DFT results

At the hybrid DFT (HSE06) level, the (10-10) surface of AlGeO3 (P-31m) (ending in AlO2 over Ge2O2, from the bulk band edges) shows a surface electron affinity (EA) of 2.5 eV.

At the hybrid DFT (HSE06) level, orthorhombic europium borohydride(010) (No. 60) (terminated by 2 H over Eu, from the bulk band edges) shows a surface electron affinity (EA) of 1.5 eV.